DFT results

In2O4SiZn (space group C2/m)
functional: PET-MAD-S 1.6 (machine-learned potential)
unit cell volume: 193.3 Å³
number of atoms in the cell: 16

AgZn2AlTe4 (space group I-42m)
functional: r2SCAN+rVV10
unit cell volume (Z = 2): 466.6 Å³
volume per atom: 29.16 Å³

gadolinium calcium oxyborate (space group Cm)
functional: DFT-PBEsol
cell volume: 444.2 Å³
number of atoms in the cell: 36

Sr2Zn3O5 (space group Immm)
functional: DFT-HSE06
cell volume V: 259.6 Å³
number of atoms in the cell: 20

Ag2Ba5F5Li3Te5 (space group P-4m2)
functional: DFT-HSE06
volume of the unit cell (Z = 2): 998.4 Å³
volume per atom: 24.96 Å³

WC-type niobium mononitride
functional: DFT (LDA)
cell volume V: 20.75 Å³
number of formula units Z: 1

As3Ga5P2 (space group R3m)
functional: DFT-PBE
volume of the unit cell (hexagonal axes): 676.2 Å³
number of formula units Z: 3
volume per atom: 22.54 Å³

MgO18V13 (space group P1)
functional: r2SCAN+U
unit cell volume: 344.6 Å³
number of formula units Z: 1

MoSb3W (space group Cm)
functional: DFT-r2SCAN
unit cell volume (20 atoms): 426.5 Å³
volume per atom: 21.32 Å³

GaHf4Sb2Sc (space group I4/mcm)
functional: r2SCAN+rVV10
unit cell volume: 652.2 Å³
number of formula units Z: 4

As6LaY5 (space group C2/m)
functional: DFT-PBEsol
cell volume V (24 atoms): 589.4 Å³
volume per atom: 24.56 Å³

CsTlCu2Cl4 (space group I222)
functional: DFT-r2SCAN
conventional cell volume (Z = 2): 488.9 Å³

CsH6IrKRb (space group F-43m)
functional: PET-OMat-S+D3(BJ) (machine-learned potential)
unit-cell volume (Z = 4): 652.8 Å³

zirconium trisulfide (space group P21/m)
functional: r2SCAN+D3(BJ)
remark: doubtful
volume of the conventional unit cell: 166.2 Å³
number of formula units Z: 2

hexagonal cadmium telluride
functional: DFT (LDA)
unit-cell volume (Z = 2): 131.8 Å³

Ag2Cr9O19 (space group C2/m)
functional: PBE+U
volume of the conventional unit cell (60 atoms): 695.4 Å³
volume per atom: 11.59 Å³

Ca2Ga4SrZn5 (space group C2)
functional: PET-OMat-S (machine-learned potential)
unit cell volume: 485.3 Å³
number of atoms in the cell: 24
volume per atom: 20.22 Å³

InSbSe3 (space group R3m)
functional: PET-OMAD-S (machine-learned potential)
unit cell volume (hexagonal axes, 15 atoms): 364.8 Å³

B2GeO6Sr (space group R-3)
functional: DFT-r2SCAN
unit cell volume (hexagonal axes): 325.5 Å³
number of formula units Z: 3

Mg8PtSn2 (space group Immm)
functional: DFT-r2SCAN
cell volume: 470.8 Å³
number of formula units Z: 2
volume per atom: 21.40 Å³

S5WZr (space group Pc)
functional: r2SCAN+rVV10
unit cell volume (Z = 8): 1130 Å³
volume per atom: 20.17 Å³

Cu3Ag (space group C2/m)
functional: DFT-PBEsol
remark: doubtful: it relaxed to a cell whose proportions differ from the given one's by over 8%
unit cell volume (Z = 2): 101.9 Å³
volume per atom: 12.73 Å³

CaLa2O6Sn (space group R-3)
functional: DFT-r2SCAN
unit-cell volume (hexagonal axes): 434.1 Å³
number of formula units Z: 3

rock salt calcium sulphide (space group Fm-3m)
functional: DFT (LDA)
volume of the conventional unit cell (Z = 4): 173.3 Å³